Simulation summary

| formula | space group | system | theory | remark | result |
|---|---|---|---|---|---|
| Fe4CoB3 | No. 140 | u: 7.1, double counting: fixed, bands: r2scan, kelvin: 600 | r2SCAN+DMFT at 600 K with U = 7.1 eV and a fixed double counting, paramagnetic | - | theoretical paramagnetic-phase band gap from dynamical mean-field theory 0.0 eV; max. long-lived local moment mz (DMFT, PM phase) 0.59 Bohr magnetons; max. local √⟨m_z²⟩ (DMFT) 1.83 Bohr magnetons |
| GaSc2In3N6 | No. 156 | - | PBEsol | - | lowest zone-center optical phonon frequency (negative if imaginary) 64.59 cm-1; mean electronic dielectric constant ε∞ 9.572; directionally averaged lattice thermal conductivity κL at 300 K 4.649 W/m·K; lattice thermal conductivity perpendicular to the c axis at 300 K 5.165 W/m·K; isotopically pure lattice thermal conductivity κ_pure at 300 K, averaged over x, y and z 4.655 W/m·K; long-wavelength index of refraction (isotropic average) 3.094 |
| GdPdPtIn | No. 186 | - | r2SCAN | - | magnetic moment per atom 1.8 μB/atom |
| Mg(VO)2(PO4)2(0 1 1) slab | No. 14 | O termination above half a plane of Mg and VO, from the bulk band edges | HSE06 | - | E_vac − E_CBM 4.5 eV |
| scheelite-type barium tungstate | No. 88 | F_O | r2SCAN with HSE06 band edges | - | zero-phonon transition energy for hole capture by the q = 0 defect 4.26 eV; E_rel (h⁺ capture at q = 0) 1.53 eV; average phonon energy for hole capture in charge state 0 53 meV; lower bound on the Huang–Rhys factor S for hole capture in charge state 0 28.7; classical hole capture barrier (q = 0) 1.21 eV; photoluminescence peak energy for radiative recombination of a valence-band hole with the defect in charge state 0 2.73 eV |
| Be3MoN4 | No. 215 | - | HSE06 | - | theoretical energy band gap 3.8 eV |
| MoCu5 | No. 65 | on the lattice of MoNi5 | SevenNet-0 (machine-learned potential) | without LO-TO splitting | highest Γ-point phonon frequency 275 cm-1 |
| Ru2Al2Ge | No. 164 | on the lattice of Co2Al2Ge | LDA | - | theoretical energy band gap 0.0 eV |
| 4H-silicon carbide | No. 186 | nearest-neighbor S_C–F_i pair | r2SCAN | - | charge-state transition level (+/3+) referenced to the VBM -0.37 eV; charge-state transition level (0/+) referenced to the VBM 2.38 eV; charge-state transition level (−/0) referenced to the VBM 2.69 eV |
| YAM (YAM) | - | Co_Y, site 4e at 0.28 0.09 0.81 | r2SCAN with HSE06 band edges | - | charge-state transition level (+/2+) referenced to the VBM 0.82 eV; charge-state transition level (+/2+) under the CBM 5.30 eV; charge-state transition level (0/+) referenced to the VBM 1.39 eV; charge-state transition level (0/+) under the CBM 4.74 eV; charge-state transition level (−/0) referenced to the VBM 2.81 eV; charge-state transition level (−/0) under the CBM 3.32 eV |
| AgCdAlTe3 | No. 8 | V_Ag, in the growth that favours it most | r2SCAN+rVV10 with HSE06 band edges | - | defect formation energy at mid-gap -0.07 eV |
| CdCu4S4Se | R3m | - | PBEsol | - | theoretical energy band gap 0.0 eV |